DFT results

monoclinic C₁₂H₁₂N₂OS (space group P2₁, monoclinic) by r²SCAN+rVV10 -> average electron effective mass 3.30 mₑ
orthorhombic FePbCs₂Br₆ (space group Immm, orthorhombic) by r²SCAN+U+rVV10 -> average electron effective mass 1.60 mₑ
monoclinic Sc₈Se₆TeS₅ (space group P2/m, monoclinic) by rev-vdW-DF2 (remark: doubtful) -> average electron effective mass 0.63 mₑ
orthorhombic Cd₃Sr₄Li₂P₆ (space group Cmcm, orthorhombic) by r2SCAN -> average electron effective mass 0.67 mₑ
cubic AuBa₂P (space group Fm-3m, cubic) by LDA -> average electron effective mass 0.14 mₑ
BeZn3Se2S2 (space group Cmm2) by GLLB-SC -> average electron effective mass 0.21 mₑ
tetragonal SnMgCs₂Te₄ (space group I-42m, tetragonal) by WC -> average electron effective mass 0.41 mₑ
orthorhombic C₄H₁₀NO₅Re (space group Pca2₁, orthorhombic), pressure: 0.5 GPa by HSEsol+SOC (remark: doubtful) -> average electron effective mass 9.30 mₑ
monoclinic HfGeN₂O (space group Cc, monoclinic), -1% biaxial strain parallel to (001) by TASK (remark: doubtful) -> average electron effective mass 1.84 mₑ
monoclinic InBa₂SbO (space group P2₁/m, monoclinic) by r²SCAN+rVV10 -> average electron effective mass 0.22 mₑ
InPO4 (space group Cmmm) by PBEsol+D3(BJ) -> average electron effective mass 0.25 mₑ
monoclinic BiSr₆Sb₂As (space group P2₁/c, monoclinic) by r²SCAN+rVV10 -> average electron effective mass 0.20 mₑ
GdMn2O5 (space group Pbam) by r²SCAN+U -> average electron effective mass 4.70 mₑ
RbK3Se2 (space group P-4m2) by PBEsol -> average electron effective mass 0.31 mₑ
Ge4SnSe3Te2 (space group R3m) by PBEsol -> average electron effective mass 0.33 mₑ
Al2Ga2Sb3As (space group P3m1) by SCAN (remark: doubtful: the gap is so narrow that the bands may be inverted) -> average electron effective mass 0.09 mₑ
orthorhombic Be₃HgS₃Se (space group Pmm2, orthorhombic) by mBEEF -> average electron effective mass 0.39 mₑ
orthorhombic SnMnCaO₄ (space group Imma, orthorhombic) by r²SCAN+U -> average electron effective mass 0.38 mₑ
monoclinic Ge₂SSe₃ (space group C2, monoclinic) by r²SCAN+D3(BJ)-ATM -> average electron effective mass 0.65 mₑ
tetragonal AuKS₂ (space group P4/mbm, tetragonal) by HSE06 -> average electron effective mass 0.66 mₑ
tetragonal Ti₂CaSrN₄ (space group P4mm, tetragonal) by WC (remark: doubtful) -> average electron effective mass 0.22 mₑ
triclinic LiHI₃ (space group P-1, triclinic) by r²SCAN+rVV10 -> average electron effective mass 3.90 mₑ
monoclinic Al₄Ga₃InAs₈ (space group C2, monoclinic), pressure: 1.5 GPa by r2SCAN -> average electron effective mass 0.17 mₑ
PdZrF6 (space group P-31c) by r2SCAN -> average electron effective mass 45.00 mₑ